When In4AlSb5 [I-4] is calculated with PET-OMat-S (machine-learned potential), the conventional cell volume (20 atoms) is 703.2 Å³ and the volume per atom is 35.16 Å³.
When YNi3ZnAl [P2/m] is calculated with r²SCAN, the unit cell volume (6 atoms) is 87.11 Å³.